Computed values

| crystal | symmetry | case | method | result |
|---|---|---|---|---|
| Rh₄Bi₄Se₃S | #146 | +1.6% [11-20] uniaxial strain | PET-OMAD-S (machine-learned potential) | minimum optical phonon frequency ω_min at the Γ point (imaginary modes negative) 69.00 1/cm |
| Sr₂Sc₂Bi₂S | #139 | - | r²SCAN+rVV10 | saturation magnetisation μ_0M_s 0.080 T; spin polarization ratio at the Fermi level 65 % |
| Ge(110)–PdSi interface | - | - | r²SCAN with HSE06 band edges | n-type SBH 0.71 eV; p-type SBH -0.06 eV |
| BaPtF | #166 | T/K = 600 | r2SCAN meta-GGA | single-grain lattice thermal conductivity κl (a axis, 100 nm grain) 2.8 W m⁻¹ K⁻¹; lattice contribution to the thermal conductivity along b within one grain of size 100 nm 2.8 W m⁻¹ K⁻¹; κL ∥ c (within one 100 nm grain) 0.93 W m⁻¹ K⁻¹ |
| magnesium orthotellurate | #148 | T/K = 600 | r2SCAN meta-GGA | 50% quantile of the κL-weighted phonon frequency distribution for a 100 nm grain size 94 1/cm; 90% quantile of the κL-weighted phonon frequency distribution for a 100 nm grain size 263 1/cm |
| orthorhombic perovskite LaTmO₃ | - | - | r2SCAN meta-GGA | hole effective mass along the c axis 2.1 m₀; hole eff. mass (a direction) 2.9 m₀; hole eff. mass (b direction) 3.8 m₀ |
| NiAu₃As₈ | #148 | - | r²SCAN+rVV10 | E_f -0.07 eV per atom |
| Na₃Sr₂YbSb₂As | #38 | - | r²SCAN+rVV10 | calculated Eg 0.16 eV |